First-principles data

half-Heusler PtMgSb, +0.5% isotropic strain within the (110) plane by PET-OMat-S (machine-learned potential) => lowest zone-centre optic mode frequency (negative when imaginary) 119.0 1/cm
Mg₃B₄O (R3̄m) by r2SCAN with the coupling to phonons => electronic specific heat coefficient γ calculated with r2SCAN 5.49 mJ/(mol K²)
Cs₂In₂Te₆O₁₆ (P1̄) by r2SCAN => ratio of bulk to shear moduli (K/G) 1.80, vl 3.31 km/s, transverse elastic wave velocity vt 1.87 km/s, average speed of sound 2.08 km/s, ΘD 234 K, minimum lattice thermal conductivity 0.56 W/m-K
PdRb₂I₂Br₄ (I4/mmm), holes by r2SCAN+SOC (remark: The undoped crystal's own electrons and holes change the coefficient by 10 μV/K or more up to 10¹⁸ per cm³ at 300 K, up to 10¹⁹ at 600 K and up to 10²⁰ at 900 K, and the second set's often at heavier doping and lower temperature too. Those values, of which some even have their sign reversed, hang on the gap, and on giving electrons and holes the same relaxation time. r2SCAN usually makes a gap too narrow. HSE06 gives these bands a gap of 0.85 eV) => highest power factor normalised by the relaxation time at 300 K with a Seebeck coefficient of magnitude no less than 100 microvolts per K 7.3 ×10¹⁰ W/(m K² s)